Calculated properties

Within DFT (r2SCAN), CsTaCl6 in C2/c is found to have a cell volume of 964.5 Å³ and a number of atoms in the cell of 32.